DFT results

r2SCAN predicts that orthorhombic Al₄Ga₃Zn (Imm2) has a ΔHf of 0.10 eV/atom.

r2SCAN+rVV10 gives tetragonal SrRa₄Br₁₀ (I4/m) a 4p-projected electron count per Br site in the occupied bands of 5.8 and an occupied Br 4p band center relative to the valence band maximum of -1.01 eV.

r2SCAN gives monoclinic LaPbO₂F (P2₁/m) a lowest ω_opt(Γ) (< 0 if imaginary) of 58.77 cm^-1, an average electronic part of the relative permittivity of 3.880 and a static refractive index n(0) averaged over directions of 1.970.

r2SCAN+U+rVV10 shifted to the HSE06 gap gives Tl2MnBrCl3 (Immm) a zero-frequency electronic refractive index of 1.99, a clamped-ion dielectric permittivity ε(∞) of 3.95, a refractive index at a wavelength of 589 nm of 2.05, a birefringence Δn at long wavelengths of 0.064, a Δn at 589 nm of 0.074 and an Abbe coefficient of 23.